Al3AsTe3 (Cm)
functional: DFT-r2SCAN
remark: signs depend on the cell's orientation
SHG tensor component d32: -41.8 pm/V
SHG tensor component d13: -28.9 pm/V
SHG tensor component d11: 28.3 pm/V
SHG tensor component d12: -19.6 pm/V
SHG tensor component d31: 10.9 pm/V
SHG tensor component d33: -1.37 pm/V

Cd4MgTe5 (I-4m2, No. 119)
functional: DFT-r2SCAN
remark: signs depend on the cell's orientation
SHG tensor component d31: -48.8 pm/V

CdBeSe2 (I-42d)
functional: DFT-r2SCAN
remark: signs depend on the cell's orientation
SHG tensor component d14: 15.4 pm/V

Al2Ag2TeS3 (C2, No. 5)
functional: DFT-r2SCAN
remark: signs depend on the cell's orientation
SHG tensor component d23: -9.43 pm/V
SHG tensor component d14: -7.46 pm/V
SHG tensor component d22: -6.69 pm/V
SHG tensor component d16: -0.62 pm/V

InGaHfF6 (C2)
functional: DFT-r2SCAN
remark: signs depend on the cell's orientation
SHG tensor component d14: -0.60 pm/V
SHG tensor component d16: 0.56 pm/V
SHG tensor component d22: -0.42 pm/V
SHG tensor component d23: -0.25 pm/V

GaScAg2Se4 (I-4, No. 82)
functional: DFT-r2SCAN
remark: signs depend on the cell's orientation
SHG tensor component d14: 49.3 pm/V
SHG tensor component d31: -8.74 pm/V

CuAsO2 (C2)
functional: DFT-r2SCAN
remark: signs depend on the cell's orientation
SHG tensor component d16: -4.93 pm/V
SHG tensor component d14: 2.08 pm/V
SHG tensor component d23: -1.19 pm/V
SHG tensor component d22: -0.39 pm/V

calcium hexafluoroarsenate (I-42d, No. 122)
functional: DFT-r2SCAN
remark: signs depend on the cell's orientation
SHG tensor component d14: 0.01 pm/V

Cd4Te3S (Pmm2, No. 25)
functional: DFT-r2SCAN
remark: signs depend on the cell's orientation
SHG tensor component d32: -52.9 pm/V
SHG tensor component d31: 47.1 pm/V
SHG tensor component d33: -1.80 pm/V

MgSrBaP2 (Cmc21, No. 36)
functional: DFT-r2SCAN
remark: signs depend on the cell's orientation
SHG tensor component d33: -27.1 pm/V
SHG tensor component d31: 3.89 pm/V
SHG tensor component d32: 3.27 pm/V

Ba3Sb2P (P-62m, No. 189)
functional: DFT-r2SCAN
remark: signs depend on the cell's orientation
SHG tensor component d11: -17.7 pm/V

dilithium metasilicate (Cmc21, No. 36)
functional: DFT-r2SCAN
remark: signs depend on the cell's orientation
SHG tensor component d33: -0.67 pm/V
SHG tensor component d32: 0.14 pm/V
SHG tensor component d31: -0.07 pm/V

Ta2Zr2Pb4O13 (P1, No. 1)
functional: DFT-r2SCAN
remark: signs depend on the cell's orientation
SHG tensor component d33: -4.92 pm/V
SHG tensor component d16: -3.61 pm/V
SHG tensor component d32: 2.95 pm/V
SHG tensor component d22: 2.75 pm/V
SHG tensor component d11: -2.29 pm/V
SHG tensor component d31: 2.17 pm/V

Pb2NbO8Se2Cl (P21, No. 4)
functional: DFT-r2SCAN
remark: signs depend on the cell's orientation
SHG tensor component d22: -1.33 pm/V
SHG tensor component d23: -0.96 pm/V
SHG tensor component d14: 0.24 pm/V
SHG tensor component d16: -0.19 pm/V